Simulation summary

| formula | space group | experiment | theory | formation enthalpy [eV atom⁻¹] |
|---|---|---|---|---|
| CsPuO<sub>2</sub> | R-3m | - | r²SCAN | -2.64 |
| Sm<sub>5</sub>As<sub>2</sub>O<sub>10</sub>Cl | C2/m | - | r²SCAN | -3.10 |
| Sr<sub>7</sub>MnTaW<sub>7</sub>O<sub>32</sub> | P1 | - | r²SCAN+U+rVV10 | -2.76 |
| La<sub>4</sub>Pd<sub>3</sub>Sn | Pmm2 | - | r²SCAN | -0.83 |
| silver nitrite (AgNO<sub>2</sub>) | C2 | AgNO2 (Imm2): formation enthalpy = -10.77 kcal/mol, or -0.1168 eV/atom (298 K) | r²SCAN+rVV10 | -0.19 |
| Pd<sub>5</sub>B | P2<sub>1</sub>/c | - | r²SCAN | -0.23 |
| cerium nitride (CeN) | Fm-3m | formation enthalpy = -326.6 kJ/mol (298 K) | vdW-DF2 | -1.62 |
| BeGeAsP | Cc | - | r²SCAN | -0.29 |
| W<sub>2</sub>As<sub>2</sub>Se | R-3m | - | r²SCAN+D3(BJ) | 0.33 |
| Zr3Ag2 | I4/mmm | - | r²SCAN | -0.06 |
| Ba<sub>2</sub>CaAl<sub>2</sub>Ge<sub>2</sub> | Immm | - | r²SCAN | -0.56 |
| PtVO<sub>4</sub> | P2<sub>1</sub>/m | - | r²SCAN+U | -1.56 |
| NaAuICl | R3m | - | GGA-PBEsol | -0.83 |
| ilmenite-type lithium metaarsenate | - | - | r²SCAN | -1.72 |
| HfCr<sub>4</sub> | P4/nmm | - | r²SCAN+rVV10 | 0.07 |
| TlCdAsTe<sub>3</sub> | P2<sub>1</sub>/m | - | r²SCAN+rVV10 | -0.24 |